| compound | symmetry | theory | remark | result |
|---|---|---|---|---|
| Tl3CoCl5 | I4/mcm | DFT-HSE06 | - | calculated Eg 3.56 eV |
| Mg3IrIn3 | P6_3/mmc | DFT-r2SCAN | - | shear modulus of elasticity 24.6 GPa; Young modulus 64.1 GPa; Poisson ratio (ν) 0.30; D_calc 6.99 g cm⁻³; bulk modulus under hydrostatic loading 50.9 GPa; AU 0.37 |
| Mg2Zn3S3O2 | P1 | SCAN+rVV10 | - | calculated Eg 2.38 eV |
| Tl2HgSiSe4 | I-42m | r²SCAN+rVV10 | - | electron occupation of the 4p subshell per selenium atom 4.6; barycentre of the filled part of the Se 4p band referenced to the valence band edge Ev -2.40 eV |
| YAgOTe | P4/nmm | DFT-r2SCAN | - | electron Fröhlich coupling constant 0.883; Eb (electron polaron) 28 meV; m*_pol (electron) 0.29 m₀; Frohlich coupling strength for holes 1.48; hole-polaron binding energy Eb 48 meV; hole polaron effective mass 0.74 m₀ |
| KTcBr6 | R-3 | PET-OMat-S (machine-learned potential) | - | minimum optical phonon frequency ω_min at the Γ point (imaginary modes negative) 26.79 1/cm |
| C18H10FeN6Pd | Pnnm | r²SCAN+rVV10 | - | energy of exfoliation 25.3 meV Å⁻²; exfoliation energy per atom 35 meV/atom; monolayer IP 3.92 eV; monolayer electron affinity χ 1.99 eV |
| LiI(111)/Cu3PSe4(010) | - | r²SCAN+rVV10 | - | ideal work of separation 0.338 J/m^2; shortest nearest-neighbour distance across the interface 2.58 angstrom; interfacial dipole energy 0.200 eV |
| WTeSe/BiTeCl van der Waals heterostructure | - | r²SCAN+rVV10 | unreliable, as it has next to no gap | interlayer binding energy 12.33 meV Å⁻²; vdW gap width 3.377 angstrom; interface dipole potential step -0.043 eV |
| ZrB12(100)/ZnAs(100) | - | r²SCAN+rVV10 | this method failed a lab check: work of separation | ideal work of separation 1.46 J/m^2 |
| Ba8As5Cl | I-4 | r²SCAN+rVV10 | - | K0 32 GPa |
| C44H32O2P2 | C2 | r²SCAN+rVV10 | - | calculated lowest direct bandgap 3.04 eV |